GGA-PBEsol run on V in Im-3m, +1% biaxial strain in the (001) plane, other dimensions held finished: bulk resistivity × MFP, basal plane = 3.457 10⁻¹⁶ Ω m², c-axis resistivity–mean free path product = 3.407 10⁻¹⁶ Ω m², strain energy = 3.418 meV/atom, mean in-plane stress (negative in compression) = 4.114 GPa
GGA-PBEsol run on NaCl-type scandium monosulphide, uniaxial strain ε = +1.6% along [001] finished: bulk resistivity × MFP, basal plane = 8.343 10⁻¹⁶ Ω m², c-axis resistivity–mean free path product = 8.655 10⁻¹⁶ Ω m², strain energy = 3.195 meV/atom, uniaxial stress (tension positive) = 3.705 GPa
GGA-PBEsol run on CNNb2W2 in P4mm finished: bulk resistivity × MFP, basal plane = 10.23 10⁻¹⁶ Ω m², c-axis resistivity–mean free path product = 19.45 10⁻¹⁶ Ω m², ν_H = 0.265, longitudinal acoustic velocity (polycrystalline average) = 6.555 km/s, isotropic aggregate V_S = 3.705 km/s, elastic Debye temperature θ_D = 528.3 K
GGA-PBEsol run on tetragonal yttrium dicarbide in I4/mmm, uniaxial strain ε = -1% along [001] finished: bulk resistivity × MFP, basal plane = 11.84 10⁻¹⁶ Ω m², c-axis resistivity–mean free path product = 8.027 10⁻¹⁶ Ω m², strain energy = 2.113 meV/atom, uniaxial stress (tension positive) = -5.238 GPa
GGA-PBEsol run on PtRh in P-3m1 finished: bulk resistivity × MFP, basal plane = 4.353 10⁻¹⁶ Ω m², c-axis resistivity–mean free path product = 5.581 10⁻¹⁶ Ω m²
AM05 run on MoP in P-6m2, at 6 GPa finished: bulk resistivity × MFP, basal plane = 12.22 10⁻¹⁶ Ω m², c-axis resistivity–mean free path product = 8.792 10⁻¹⁶ Ω m²
GGA-PBEsol run on AlB2-type YB2 in P6/mmm finished: bulk resistivity × MFP, basal plane = 10.19 10⁻¹⁶ Ω m², c-axis resistivity–mean free path product = 14.36 10⁻¹⁶ Ω m²
GGA-PBEsol run on platinum, +2.4% biaxial strain in (001), no Poisson relaxation finished: bulk resistivity × MFP, basal plane = 3.636 10⁻¹⁶ Ω m², c-axis resistivity–mean free path product = 3.544 10⁻¹⁶ Ω m², strain energy = 30.92 meV/atom, mean in-plane stress (negative in compression) = 12.66 GPa